Computed values

When EuMoO4F (space group P21/c) is calculated with r²SCAN, the volume of the conventional unit cell (28 atoms) is 408.5 Å³ and the volume per atom is 14.59 Å³.
When SnHfO4 (space group P-4m2) is calculated with MACE-MPA-0 (machine-learned potential), the cell volume V (Z = 1) is 69.04 Å³ and the volume per atom is 11.51 Å³.
We ran r2SCAN+rVV10 on Sn4Pd6Ca (space group R-3m) and found that its volume of the conventional unit cell (hexagonal axes, Z = 3) is 605.6 Å³ and its volume per atom is 18.35 Å³.
When δ-Al3Pd2 is calculated with PET-MAD-S 1.6 (machine-learned potential), the cell volume V is 79.60 Å³ and the number of atoms in the cell is 5.